With r²SCAN, we obtain for Os2Al3 in I4/mmm a net moment per formula unit of 0.00 μB.